- ordered K2.5Na0.5CeS3O12 (C2/m): r2SCAN+U highest phonon frequency 1245 cm-1, highest longitudinal phonon frequency at gamma 1239 cm-1, mean phonon frequency 451 cm-1, Debye temperature of the mean phonon frequency 865 K, widest phonon gap 323 cm-1, zero point energy 83.8 meV/atom
- V2CuO6 (C2/c): r²SCAN highest phonon frequency 1018 cm-1, highest longitudinal phonon frequency at gamma 1018 cm-1, mean phonon frequency 396 cm-1, Debye temperature of the mean phonon frequency 760 K, widest phonon gap 55 cm-1, zero point energy 73.7 meV/atom
- AlGaMgTe2Se2 (C2): r2SCAN+rVV10 highest phonon frequency 374 cm-1, highest longitudinal phonon frequency at gamma 374 cm-1, mean phonon frequency 170 cm-1, Debye temperature of the mean phonon frequency 326 K, widest phonon gap 33 cm-1, zero point energy 31.6 meV/atom
- MoPO4 (Cmcm): r2SCAN+U highest phonon frequency 1207 cm-1, mean phonon frequency 499 cm-1, Debye temperature of the mean phonon frequency 957 K, widest phonon gap 188 cm-1, zero point energy 92.7 meV/atom, isochoric specific heat at 298 K 0.506 J/(g K)
- AgInSnTe4 (I-4): r2SCAN+rVV10 highest phonon frequency 195 cm-1, highest longitudinal phonon frequency at gamma 195 cm-1, mean phonon frequency 103 cm-1, Debye temperature of the mean phonon frequency 198 K, widest phonon gap 12 cm-1, zero point energy 19.2 meV/atom
- phase III Na2SO4: r²SCAN highest phonon frequency 1224 cm-1, highest longitudinal phonon frequency at gamma 1224 cm-1, mean phonon frequency 432 cm-1, Debye temperature of the mean phonon frequency 830 K, widest phonon gap 349 cm-1, zero point energy 80.4 meV/atom
- alpha-ZrNBr: r2SCAN+rVV10 highest phonon frequency 774 cm-1, highest longitudinal phonon frequency at gamma 708 cm-1, mean phonon frequency 287 cm-1, Debye temperature of the mean phonon frequency 551 K, widest phonon gap 29 cm-1, zero point energy 53.4 meV/atom
- BiAg3Te3 (R-3): r2SCAN+rVV10 highest phonon frequency 143 cm-1, highest longitudinal phonon frequency at gamma 140 cm-1, mean phonon frequency 81 cm-1, Debye temperature of the mean phonon frequency 155 K, widest phonon gap 0 cm-1, zero point energy 15.1 meV/atom
- MnSe2O5 (C2/c): r2SCAN+U highest phonon frequency 908 cm-1, highest longitudinal phonon frequency at gamma 906 cm-1, mean phonon frequency 337 cm-1, Debye temperature of the mean phonon frequency 646 K, widest phonon gap 70 cm-1, zero point energy 62.6 meV/atom
- ordered Rb0.5Na0.5PbAs (P3m1): r2SCAN+rVV10 highest phonon frequency 191 cm-1, mean phonon frequency 105 cm-1, Debye temperature of the mean phonon frequency 202 K, widest phonon gap 11 cm-1, zero point energy 19.5 meV/atom, isochoric specific heat at 298 K 0.217 J/(g K)
- SnNbCo2 (Fm-3m): r²SCAN highest phonon frequency 245 cm-1, mean phonon frequency 173 cm-1, Debye temperature of the mean phonon frequency 331 K, widest phonon gap 0 cm-1, zero point energy 32.1 meV/atom, isochoric specific heat at 298 K 0.285 J/(g K)
- Ga3SiCN3 (Pm): r²SCAN highest phonon frequency 894 cm-1, highest longitudinal phonon frequency at gamma 894 cm-1, mean phonon frequency 469 cm-1, Debye temperature of the mean phonon frequency 900 K, widest phonon gap 26 cm-1, zero point energy 87.2 meV/atom
- IrInSr2O6 (C2/m): r²SCAN (remark: has imaginary modes; may be too low, without LO-TO splitting) highest phonon frequency 762 cm-1
- BiMnO(PO4) (P21/c): r2SCAN+U highest phonon frequency 1108 cm-1, highest longitudinal phonon frequency at gamma 1103 cm-1, mean phonon frequency 406 cm-1, Debye temperature of the mean phonon frequency 779 K, widest phonon gap 341 cm-1, zero point energy 75.5 meV/atom
- GdSO4Cl (P21/c): r²SCAN highest phonon frequency 1323 cm-1, highest longitudinal phonon frequency at gamma 1322 cm-1, mean phonon frequency 433 cm-1, Debye temperature of the mean phonon frequency 831 K, widest phonon gap 329 cm-1, zero point energy 80.6 meV/atom
- Pr4NS3Cl3 (P63mc): r²SCAN highest phonon frequency 541 cm-1, highest longitudinal phonon frequency at gamma 541 cm-1, mean phonon frequency 185 cm-1, Debye temperature of the mean phonon frequency 355 K, widest phonon gap 169 cm-1, zero point energy 34.4 meV/atom
- rock-salt SrTe (Fm-3m): r2SCAN+rVV10 highest phonon frequency 167 cm-1, highest longitudinal phonon frequency at gamma 167 cm-1, mean phonon frequency 98 cm-1, Debye temperature of the mean phonon frequency 188 K, widest phonon gap 0 cm-1, zero point energy 18.3 meV/atom
- IrAg2LaO6 (P21/c): r²SCAN (remark: has imaginary modes; may be too low, without LO-TO splitting) highest phonon frequency 713 cm-1
- LaMg3Sb3 (R-3): r2SCAN+rVV10 highest phonon frequency 276 cm-1, mean phonon frequency 150 cm-1, Debye temperature of the mean phonon frequency 288 K, widest phonon gap 37 cm-1, zero point energy 27.9 meV/atom, isochoric specific heat at 298 K 0.287 J/(g K)
- ordered WSe1.5S0.5 (P-6m2): r2SCAN+rVV10 highest phonon frequency 423 cm-1, mean phonon frequency 212 cm-1, Debye temperature of the mean phonon frequency 407 K, widest phonon gap 9 cm-1, zero point energy 39.5 meV/atom, isochoric specific heat at 298 K 0.213 J/(g K)
- LaScS3 (Pnma): r²SCAN highest phonon frequency 388 cm-1, highest longitudinal phonon frequency at gamma 388 cm-1, mean phonon frequency 196 cm-1, Debye temperature of the mean phonon frequency 377 K, widest phonon gap 15 cm-1, zero point energy 36.5 meV/atom
- melilite-type Be2Dy2GeO7: r²SCAN highest phonon frequency 1033 cm-1, highest longitudinal phonon frequency at gamma 1026 cm-1, mean phonon frequency 446 cm-1, Debye temperature of the mean phonon frequency 856 K, widest phonon gap 58 cm-1, zero point energy 83.0 meV/atom
- ULMOF-2 (C14H8Li2O4): r2SCAN+rVV10 highest phonon frequency 3205 cm-1, mean phonon frequency 1017 cm-1, Debye temperature of the mean phonon frequency 1951 K, widest phonon gap 1513 cm-1, zero point energy 189.1 meV/atom, isochoric specific heat at 298 K 1.10 J/(g K)
- In2ZnSe3S (P1): r2SCAN+rVV10 highest phonon frequency 327 cm-1, highest longitudinal phonon frequency at gamma 327 cm-1, mean phonon frequency 156 cm-1, Debye temperature of the mean phonon frequency 299 K, widest phonon gap 48 cm-1, zero point energy 29.0 meV/atom